First-principles data

[PBE] ordered Al₀.₅In₀.₅Sb [P4̄m2]: excess enthalpy over a mechanical mixture of F4̄3m AlSb and F4̄3m InSb = 11.25 meV/atom